DFT results

| compound | space group | theory | unit cell volume (18 atoms) [Å³] |
|---|---|---|---|
| WTa2GeSi5 | #5 | r²SCAN | 257.8 |